Computed values

| formula | symmetry | case | functional | remark | result |
|---|---|---|---|---|---|
| BaCaMgSn2 | I-4m2 | - | r²SCAN | - | reflectivity for light of wavelength 450 nm 44 %; reflectivity for light of wavelength 550 nm 47 %; reflectivity for light of wavelength 633 nm 44 %; reflectivity for light of wavelength 650 nm 44 % |
| orthorhombic S₈Ti₅Zr | Cmmm | - | OFR2 | - | mean atomic volume 16.8 Å³/atom |
| Sc4Co2Au | R-3m | - | PET-OMat-S (machine-learned potential) | - | bulk elastic modulus 92 GPa |
| monoclinic Ir₃Na₃SSe₅ | Cm | - | r²SCAN+SOC | - | mean atomic volume 20.1 Å³/atom |
| tetragonal AuTa₄ | I4/m | - | GGA-PBEsol | - | bulk elastic modulus 209 GPa |
| orthorhombic AgSeSrTe₂Y | Cmcm | p-type transport | r²SCAN + spin-orbit coupling | The undoped crystal's own electrons and holes change the coefficient by 10 μV/K or more up to 10¹⁸ per cm³ at 900 K, and the second set's often at heavier doping and lower temperature too. Those values hang on the gap, and on giving electrons and holes the same relaxation time. r2SCAN usually makes a gap too narrow. HSE06 gives these bands a gap of 1.37 eV | maximum PF/τ at 300 K with a Seebeck coefficient of at least 100 μV/K in magnitude 4.9 ×10¹⁰ W/(m K² s) |
| orthorhombic CuPPtSe₂ (010) | Cmc2₁ | outermost layer Cu, subsurface Se | r²SCAN | - | surface formation energy 0.51 J/m^2 |
| cubic pyrochlore Ge₂O₇Sc₂ | - | - | r²SCAN | - | oxygen 2p occupation number per atom 5.0; occupied O 2p band center relative to the valence band maximum -2.59 eV |
| cubic Co₂MgS₄ | Fd3̄m | - | r²SCAN | - | asymmetry parameter of the electric field gradient at S 0.00; modulus of the sulfur nuclear quadrupole coupling e²Qq/h 4.29 MHz; highest nuclear quadrupole resonance frequency of sulfur 2.14 MHz |
| amorphous tungsten-oxygen (25 at.% W and 75 at.% O) | - | substitutional Zr on the W site, mean over sites | HSE | this method missed its lab check; a learned potential made the glass; only 3 of 6 sites gave a value | ε_vert(-2→-1) − E_VBM 0.35 eV; vertical (Franck–Condon) -2 → -1 transition level below the CBM 3.45 eV |
| Ti3RuO8 | Immm | - | r²SCAN | - | ρλ product along the least favorable axis 967 ×10⁻¹⁶ Ω m² |
| monoclinic Hf₄S | P2/c | - | r²SCAN | - | lowest plasma frequency ωp along any direction 2.36 eV; largest principal value of the plasma frequency tensor 2.90 eV; plasma energy along the a direction 2.90 eV; ωp (E ∥ b) 2.36 eV; plasma frequency ωp along c 2.44 eV; √⟨v_F²⟩ 3.20 10⁵ m/s |